When Gd2HgO4 in C2/m is calculated with DFT (r2SCAN) (remark: the magnetic order is undecided), the total spin moment per formula unit is 0.00 μB. We ran DFT (r2SCAN) on α-CuNb2O6 and found that its total spin moment per formula unit is 0.00 μB.